When the hafnium vanadium oxide HfV2O6 in Cm, monoclinic is calculated with r2SCAN+U and HSE06 (remark: signs depend on the cell's orientation), the piezoelectric constant e31 is -0.16 C m⁻², the piezoelectric constant e32 is 0.67 C m⁻², the piezoelectric constant e33 is 1.03 C m⁻² and the piezoelectric constant e35 is 0.53 C m⁻². We ran r2SCAN+SOC on p-type conduction in rubidium tin bromide RbSn2Br5 in I4/mcm, tetragonal and found that its (S²σ/τ)_max at T = 300 K is 13 ×10¹⁰ W/(m K² s), its (S²σ/τ)_max at T = 600 K is 21 ×10¹⁰ W/(m K² s) and its (S²σ/τ)_max at T = 900 K is 22 ×10¹⁰ W/(m K² s). We ran DFT (r2SCAN) on BaIrIn2 intermetallic in Cmcm, orthorhombic and found that its average on-site force constant of Ba is 59 N/m, its average on-site force constant of Ir is 99 N/m and its average on-site force constant of In is 91 N/m. We ran HSEsol+SOC on Ga3AlN4 in R3m and found that its lowest zone-center optical phonon frequency (negative if imaginary) is 108.9 cm⁻¹. When ZnGaAl3 intermetallic in P2_1/m, monoclinic is calculated with DFT (r2SCAN) (remark: elastically unstable), the elastic tensor component C44 is 23.6 GPa, the elastic tensor component C55 is 3.7 GPa, the elastic tensor component C66 is -8.4 GPa, the elastic tensor component C15 is -0.6 GPa, the elastic tensor component C25 is 0.4 GPa and the elastic tensor component C35 is -0.8 GPa. When Sr2MnGe2OS6 in P-42_1m, tetragonal is calculated with DFT (r2SCAN), the K/G is 2.26, the vl is 4.62 km/s, the shear sound velocity is 2.44 km/s, the Debye-averaged speed of sound is 2.73 km/s, the Debye temperature θD is 283 K and the κ_min is 0.64 W m-1 K-1. We ran r2SCAN+rVV10 on MnInSn2Se4 in P2/m and found that its calculated band gap is 0.00 eV. When ZrVO4 in C2/m is calculated with r2SCAN+U, the AFM–PM transition temperature TN is 9.1 K, the T_ord (mean field) is 17 K, the Curie–Weiss temperature is 15 K, the bandwidth of spin-wave excitations is 15 meV, the speed of the fastest magnons is 1.3 km/s and the magnon velocity (minimum) is 0.25 km/s. When ScRh4Al3 intermetallic in P4/mmm, tetragonal is calculated with DFT (r2SCAN), the compression modulus is 196 GPa. We ran DFT (r2SCAN) on the calcium gold phosphide Ca3Au4P2 in C2/m, monoclinic and found that its Ca 3d PDOS at EF (states/eV/Ca atom) is 0.13, its Au 5d PDOS at EF (states/eV/Au atom) is 0.053 and its P 3p PDOS at EF (states/eV/P atom) is 0.20. We ran r2SCAN with HSE06 band edges on Vac_Ga in indium gallium nitride InGa3N4 in Cm, monoclinic (2a site (0.75, 0, 0.09), in equilibrium with the host's decomposition products) (remark: further charges may be stable) and found that its ΔEf(q = +3) with the Fermi energy at the VBM is 3.97 eV, its ΔEf(q = +2) with the Fermi energy at the VBM is 4.21 eV, its ΔEf(q = +1) with the Fermi energy at the VBM is 4.82 eV, its ΔEf(q = -1) with the Fermi energy at the VBM is 7.12 eV, its ΔEf(q = -2) with the Fermi energy at the VBM is 8.75 eV and its ΔEf(q = -3) with the Fermi energy at the VBM is 10.83 eV. We ran DFT (r2SCAN) on the lanthanum gold zinc germanide La2Au4Zn3Ge in P-4m2, tetragonal and found that its resistivity × MFP, worst axis is 53.9 ×10⁻¹⁶ Ω m². When cristobalite-like GeSe2 in I-42d is calculated with DFT (r2SCAN), the ε_elec from r2SCAN is 6.93. We ran DFT (r2SCAN) on BaSrSn4 in P2/m and found that its elastic shear modulus is 21.8 GPa, its Young's modulus E is 54.8 GPa, its Poisson's ratio ν is 0.26, its D_calc is 5.61 g cm⁻³, its bulk modulus is 36.7 GPa and its universal anisotropic index is 1.8. We ran HSEsol on the bismuth scandium molybdenum oxide BiSc15Mo8O48 in Fmm2, orthorhombic and found that its calculated band gap is 2.52 eV. When the (001) surface of hafnium zirconium carbide HfZr2C2 in C2/m, monoclinic is calculated with DFT (r2SCAN), the surface energy is 2.44 J/m2. When Ba substituting for Nb in fergusonite YNbO4 in C2/c (1 in 4) is calculated with DFT (PBEsol), the maximum atom-resolved spin moment is 0.637 μ_B. We ran DFT (r2SCAN) on Rh2IrZn5 intermetallic in I4/mmm, tetragonal and found that its Rh 4d PDOS at EF (states/eV/Rh atom) is 0.40, its Ir 5d PDOS at EF (states/eV/Ir atom) is 0.36 and its Zn 3d PDOS at EF (states/eV/Zn atom) is 0.014. When NaNi(SO4)F in C2/c, monoclinic is calculated with hybrid DFT (HSE06), the max abs(m) in Ni atomic spheres is 1.73 μ_B. We ran r2SCAN+SOC on electron carriers in δ-SrSiO3 and found that its (S²σ/τ)_max at T = 300 K is 2.9 ×10¹⁰ W/(m K² s), its (S²σ/τ)_max at T = 600 K is 7.9 ×10¹⁰ W/(m K² s) and its (S²σ/τ)_max at T = 900 K is 14 ×10¹⁰ W/(m K² s). We ran DFT (r2SCAN) on the barium zirconium niobium oxide Ba3ZrNb2O9 in P-3m1, trigonal and found that its rms displacement of Ba along c at 298 K is 0.079 angstrom, its 298 K rms displacement ⟨u_⊥c²⟩^(1/2) of barium atoms is 0.079 angstrom, its rms displacement of Zr along c at 298 K is 0.055 angstrom, its 298 K rms displacement ⟨u_⊥c²⟩^(1/2) of zirconium atoms is 0.055 angstrom, its rms displacement of Nb along c at 298 K is 0.054 angstrom and its 298 K rms displacement ⟨u_⊥c²⟩^(1/2) of niobium atoms is 0.054 angstrom. When the gadolinium iridium hydride GdIrH6 in R-3m, rhombohedral is calculated with DFT (r2SCAN), the ΔE_hull is 40 meV atom⁻¹, the crystal binding energy relative to isolated atoms is 3.67 eV/atom, the D_calc is 8.64 g cm⁻³ and the E_form (SOC) is -0.523 eV/atom. When Na2Pb3HfS6 in C2/m is calculated with DFT (r2SCAN), the electric field gradient Vzz at Na is 0.36 ×10²¹ V/m², the EFG asymmetry parameter η at the Na site is 0.92, the magnitude of the Na quadrupole coupling constant is 0.897 MHz, the highest Na NQR frequency is 0.508 MHz, the electric field gradient Vzz at Hf is 12.5 ×10²¹ V/m² and the EFG asymmetry parameter η at the Hf site is 0.08. We ran DFT (r2SCAN) on K2Re3C2N2Se5 in P2_1/c, monoclinic and found that its ΔE_hull is 4 meV atom⁻¹, its crystal binding energy relative to isolated atoms is 4.98 eV/atom, its D_calc is 5.36 g cm⁻³ and its E_form (SOC) is -0.547 eV/atom.